First-principles data

PBEsol gives NiGa2O4 (Imma) a unit cell volume (28 atoms) of 281.8 Å³.
r2SCAN gives monoclinic RhTlF4 (C2/c) a unit cell volume (Z = 4) of 355.9 Å³.
r²SCAN+rVV10 predicts that orthorhombic InLa2S4Cl (Pbam) has a unit cell volume (16 atoms) of 358.7 Å³.
r2SCAN gives monoclinic Al2ZnSeS3 (Cm) a unit cell volume (14 atoms) of 299.8 Å³.
SevenNet-0 (machine-learned potential) gives orthorhombic SnCuPd2 (Fmmm) a unit cell volume of 251.5 Å³ and a number of formula units Z of 4.
r2SCAN predicts that K6Au2IBr3 (C2) has a unit cell volume of 909.7 Å³ and a number of atoms in the cell of 24.
r2SCAN gives rhombohedral LuAlB2O6 (R-3) a unit cell volume (hexagonal axes, 30 atoms) of 284.4 Å³ and a volume per atom of 9.480 Å³.
r2SCAN predicts that PaTc2Ga (Fm-3m) has a unit cell volume (16 atoms) of 271.7 Å³.
RPBE gives cubic potassium calcium trifluoride (Pm-3m) a unit cell volume of 95.45 Å³ and a number of formula units Z of 1.
r2SCAN predicts that tetragonal PbMg4P2Sb2 (P4/mmm) has a unit cell volume of 241.5 Å³, a number of formula units Z of 1 and a volume per atom of 26.83 Å³.
PBEsol predicts that hexagonal In3ZnRh2Y3 (P-62m) has a unit cell volume of 186.7 Å³ and a number of formula units Z of 1.
r2SCAN predicts that trigonal Sn2AgPd (P-3m1) has a unit cell volume (Z = 1) of 86.36 Å³.
r²SCAN+D3(BJ) predicts that HgP2 (P63/mmc) has a unit cell volume (6 atoms) of 134.8 Å³ and a volume per atom of 22.47 Å³.
r2SCAN predicts that BaCa2I4Br2 (C2) has a unit cell volume of 771.6 Å³, a number of atoms in the cell of 18 and a volume per atom of 42.87 Å³.
r2SCAN gives monoclinic Mo4V5Ti2 (C2/m) a unit cell volume (22 atoms) of 321.6 Å³.
r2SCAN predicts that trigonal MgEu3Si2O8 (P-3) has a unit cell volume (Z = 3) of 531.7 Å³.
vdW-DF3-opt2 gives rutile titanium(IV) oxide a unit cell volume of 62.70 Å³ and a number of atoms in the cell of 6.
rev-vdW-DF2 predicts that monoclinic SnKBr2F (P2_1/m) has a unit cell volume of 273.6 Å³ and a number of formula units Z of 2.
N12 gives orthorhombic GaIn4AsSb4 (Imm2) a unit cell volume of 643.7 Å³ and a number of formula units Z of 2.
SevenNet-l3i5 (machine-learned potential) predicts that monoclinic Ga4SrS7 (C2/c) has a unit cell volume of 1211 Å³ and a number of formula units Z of 4.
PET-MAD-S 1.6+D3(BJ) (machine-learned potential) gives tetragonal In2MgGeN4 (I-42m) a unit cell volume (16 atoms) of 216.1 Å³.
PBE+D3(BJ) gives trigonal MoNbS3Se (P3m1) a unit cell volume of 222.0 Å³, a number of atoms in the cell of 12 and a volume per atom of 18.50 Å³.
SevenNet-l3i5 (machine-learned potential) predicts that In5As3S2O (Pmm2) has a unit cell volume of 324.9 Å³ and a number of atoms in the cell of 11.
PBEsol predicts that orthorhombic Cu2CsBr3 (Cmcm) has a unit cell volume (Z = 4) of 669.4 Å³ and a volume per atom of 27.89 Å³.
SCAN gives cubic Ru4ZrSc3 (Im-3m) a unit cell volume (Z = 2) of 262.1 Å³.
PET-OMat-S (machine-learned potential) gives Fe2P (Pnma) a unit cell volume of 131.4 Å³ and a number of formula units Z of 4.
PET-MAD-S 1.6 (machine-learned potential) gives rhombohedral Al2GaB2N5 (R3m) a unit cell volume (hexagonal axes) of 263.4 Å³ and a number of formula units Z of 3.
r2SCAN predicts that trigonal Ir4Rh2Cr (P-31m) has a unit cell volume of 291.1 Å³ and a number of atoms in the cell of 21.
r²SCAN+rVV10 predicts that tetragonal AgBaSeF (P4/nmm) has a unit cell volume of 175.9 Å³, a number of formula units Z of 2 and a volume per atom of 21.99 Å³.
HISS predicts that tetragonal In2GeTe (I-42d) has a unit cell volume of 513.5 Å³ and a number of formula units Z of 4.
MACE-MPA-0 (machine-learned potential) predicts that tetragonal Cu2MoTi (P4mm) has a unit cell volume of 55.83 Å³ and a number of atoms in the cell of 4.
revPBE+D3(BJ) predicts that cubic Zn4Se3O (P-43m) has a unit cell volume (Z = 1) of 155.3 Å³ and a volume per atom of 19.41 Å³.